Computed values

BeMgO<sub>2</sub> (space group Cm) by PBEsol -> average electronic part of the relative permittivity 3.120, mean coefficient of linear thermal expansion at T = 300 K 6.154 ppm/°C, mode-averaged Grüneisen parameter at T = 300 K 0.895, C<sub>p</sub>(300 K) 65.96 J/(mol K), entropy at 298.15 K 48.68 J/(mol K), isotropically averaged refractive index n(λ → ∞) 1.766
ZrNbS<sub>3</sub>Te (space group P3m1) by PBEsol+DMFT -> Sommerfeld coefficient γ 10.380 mJ/(mol K²)